First-principles data

Compound, Symmetry, System, Theory, Remark, Result
UHSBr, R3m, -, r2SCAN+rVV10, -, calculated energy gap 0.25 eV
cubic strontium titanate, Pm-3m, native O interstitial (O_i), r2SCAN with HSE06 band edges, "further charges may be stable; The perfect crystal gains by a distortion that a defect or a carrier set off in another calculation, so it is probably unstable at 0 K, and these numbers are for the undistorted form", (0/2−) CTL above the VBM 2.13 eV; (0/2−) CTL below the CBM 1.21 eV
CsCr2Cl6, P-31m, -, r2SCAN+U+rVV10, -, effective valence band density of states (300 K) 7.2e+20 cm⁻³; energy offset ΔE to the next same-spin valence band 1.77 eV; separation of the valence-band edges of the two spin channels 2.84 eV
Cu4Ag3Au2, C2/m, -, r2SCAN, -, reflectance at 450 nm 55 %; reflectance at 550 nm 68 %; reflectance at 633 nm 80 %; reflectance at 650 nm 83 %
TiWIr6, P4/mmm, -, r2SCAN, -, N(EF) including spin-orbit coupling 0.30 per eV per atom; E_coh with spin-orbit coupling 6.92 eV/atom
TaNb12Pd3, Pmmm, -, r2SCAN, -, maximum ρλ over the transport axes 29.4 ×10⁻¹⁶ Ω m²
Pt2ZrIn, Fm-3m, -, r2SCAN, -, D_calc 13.69 g/cm3; decomposition energy ΔEd (compound minus competing phases) 58 meV per atom; E_coh 5.77 eV/atom; Fermi-level density of states 0.52 per eV per atom
lisiguangite (BiCuPtS3), -, -, r2SCAN, -, largest ωLO among the polar modes 370 cm-1